formula, space group, theory, result
AgMg4Pd3, #166, r²SCAN, density of states at the Fermi energy 0.33 per eV per atom
Bi2OPb5Se, #123, PBEsol, mean density of states in a window of roughly ±0.2 eV centred on EF 0.240 states/eV per atom; G_Hill 17.48 GPa; Hill Young's modulus EH 47.14 GPa; single-crystal elastic constant C11 86.11 GPa; single-crystal elastic constant C12 30.95 GPa; single-crystal elastic constant C13 31.98 GPa